When B1 zinc oxide is calculated with DFT-PBE, the unit cell volume (Z = 4) is 81.65 Å³.